Calculated properties

Bi2 O8 Sr1 Zr1 in C2/m, no. 12 / SevenNet-l3i5 (machine-learned potential) / unit cell volume 361.2 Å³ / number of formula units Z 2 / volume per atom 15.05 Å³
Ge2ScSb3Se8 in C222 / MACE-MPA-0 (machine-learned potential) / unit cell volume 727.5 Å³ / number of atoms in the cell 28 / volume per atom 25.98 Å³
Cr1 In1 Nb1 O7 in P-3, no. 147 / r2SCAN+rVV10 / unit cell volume 265.2 Å³ / number of atoms in the cell 20
K1 Sb4 V1 in Pnma, no. 62 / GGA-PBE / unit cell volume (Z = 4) 727.7 Å³
Nb1 Si4 Ti4 V1 in P4/m, no. 83 / rMS-RPBEl / unit cell volume 150.7 Å³ / number of atoms in the cell 10 / volume per atom 15.07 Å³
Hf2 I1 N3 Zn1 in P4/mmm, no. 123 / GGA-PBEsol / unit cell volume 102.9 Å³ / number of formula units Z 1
Co2 Cs4 Fe2 O9 in P-3, no. 147 / r²SCAN / unit cell volume 357.5 Å³ / number of atoms in the cell 17
Ba2NH in P-3m1 / HSE / unit cell volume 92.23 Å³ / number of formula units Z 1
CaMgO2 (calcium magnesium dioxide) in P4/nmm, no. 129 / MACE-MPA-0+D3(BJ) (machine-learned potential) / unit cell volume (Z = 2) 102.9 Å³ / volume per atom 12.86 Å³
Zr4Cu2N in Fd-3m / r²SCAN / unit cell volume 1855 Å³ / number of formula units Z 16
HfSe2 (hafnium(IV) selenide) in Pca2_1, no. 29 / MACE-MPA-0 (machine-learned potential) / unit cell volume (Z = 4) 276.6 Å³
Mn1 Mo3 Nb6 in P2_1/m, no. 11 / r²SCAN / unit cell volume (20 atoms) 335.4 Å³